DFT results

Task: estimate the rVV10 result for ZrSiS [P4/nmm].
Answer: E<sub>form</sub> -1.20 eV atom⁻¹

Task: estimate the r²SCAN+rVV10 with HSE06 band edges result for I on Se's site in delta-GaSe [P63mc] (site 2a at 0 0 0.36).
Answer: free-to-bound emission linewidth at 300 K (hole capture in charge state 0) 0.46 eV

Task: estimate the r²SCAN result for trirutile zinc tantalate (at 300 K).
Answer: lattice thermal conductivity (k<sub>L</sub>) 4.4 W/m·K, isotopically pure κ<sub>ph</sub> 4.4 W/m·K, κ<sub>lat</sub> (grain size 100 nm) 3.5 W/m·K, lattice thermal diffusivity 1.6 mm²/s, constant-volume volumetric heat capacity ρc_v 2.77 MJ/(m³ K) and anharmonic linewidth/frequency (heat-capacity-weighted, %) 4.3

Q: What does r²SCAN give for Hf<sub>2</sub>ScN<sub>2</sub> [Immm]?
A: The interband ε<sub>2</sub> averaged over 800–2500 nm is 20.